Calculated properties

[HSE] UTlBr6 in Cc: theoretical band gap = 2.8 eV
[r2SCAN+rVV10] V2NiSe4S2 in C2/m: elastic constant (C44) = 18.1 GPa, elastic constant (C55) = 17.1 GPa, elastic constant (C66) = 11.0 GPa, elastic constant (C15) = 1.8 GPa, elastic constant (C25) = 4.4 GPa, elastic constant (C35) = 20.2 GPa
[r²SCAN] Au5RuLa8 in I-4: electrons per atom (filled shells, La 5d) = 2.2, band centre from the Fermi level (filled shells, La 5d) = -1.94 eV, electrons per atom (filled shells, La 4f) = 0.2, band centre from the Fermi level (filled shells, La 4f) = -1.94 eV, electrons per atom (filled shells, Ru 4d) = 7.4, band centre from the Fermi level (filled shells, Ru 4d) = -2.22 eV
[r²SCAN] MnMo3Zr2 in R-3m: resistivity times mean free path along worst axis = 33.7 ×10⁻¹⁶ Ω m²